First-principles data

InAlP (In content 75%)/InAsP (P content 31.25%) interface, coherently strained to (001)-oriented InP | HSE06 with spin–orbit coupling | barrier height for electrons going from In0.75Al0.25P to InAs0.6875P0.3125 -0.653 eV | barrier height for holes going from In0.75Al0.25P to InAs0.6875P0.3125 -0.475 eV | calculated band gap of In0.75Al0.25P 1.759 eV | calculated band gap of InAs0.6875P0.3125 0.631 eV